Computed values

1. tetragonal tungsten tetrachloride oxide (WOCl₄) (space group No. 79): r2SCAN+rVV10 formation energy -1.4 eV per atom; vs measured: formation enthalpy = -671 kJ/mol (298 K)
2. rhombohedral Rb₂KAmCl₆ (space group No. 166): r2SCAN+rVV10 formation energy -2.3 eV per atom
3. cubic Na₄FeCl₆F (space group No. 216): r2SCAN+U+rVV10 formation energy -1.8 eV per atom
4. Rb4Zn2SnGe (space group Amm2): r²SCAN formation energy -0.2 eV per atom